Task: estimate the DFT-r2SCAN result for Se (C2221, orthorhombic) (remark: signs depend on the cell's orientation).
Answer: SHG tensor component d14 39.9 pm/V

Q: What does r²SCAN+rVV10 give for a random mixed crystal of Sb0.5Bi1.5S3 (Pnma, orthorhombic)?
A: The alloy mixing energy E_mix is 0.2 meV atom⁻¹, the mixing enthalpy interaction parameter is 0.003 eV per shared site, the mass per unit volume is 6.24 g/cm³ and the deviation from Vegard's law, (V − V_Vegard)/V_Vegard is 0.2 %.

Task: estimate the DFT-r2SCAN result for BaMg2Ir (Cmcm, orthorhombic).
Answer: unscreened free-carrier plasma energy ħω_p 3.67 eV, minimum unscreened plasma energy over polarizations 3.15 eV, energy of the lowest-lying plasmon 7.74 eV, −Re(ε)/Im(ε) at a wavelength of 633 nm 0.25, αs (opaque sample) 45 % and VLT (10 nm film) 33 %

Q: What does DFT-r2SCAN give for Hf4Zn2Al5 (P2/m, monoclinic)?
A: The zinc electric field gradient (Vzz) is 2.58 ×10²¹ V/m², the zinc electric field gradient (EFG) asymmetry parameter is 0.55, the size of the Zn NMR quadrupolar coupling CQ is 7.61 MHz and the Zn NQR frequency ν_NQR (highest line) is 2.17 MHz.

Q: What does r²SCAN+rVV10 give for orthorhombic CaNb2O4 (010) deposited on columbite-type CaNb2O6 (100)?
A: The interface separation energy is 2.97 J/m^2 and the closest atomic contact across the interface is 2.23 Å.

Q: What does DFT-r2SCAN give for CrNiRuAl (F-43m, cubic)?
A: The real relative permittivity (n² − k²) at 633 nm is 5.3 and the imaginary part of the relative permittivity at 633 nm is 23.

Q: What does DFT-r2SCAN give for Pt2Cu2P (Ccc2, orthorhombic)?
A: The interband ε2 at 3 eV is 16 and the interband ε2 at 5 eV is 7.6.

Q: What does DFT-r2SCAN give for LaPtSi (P213, cubic)?
A: The real relative permittivity (n² − k²) at 633 nm is 7.1 and the imaginary part of the relative permittivity at 633 nm is 27.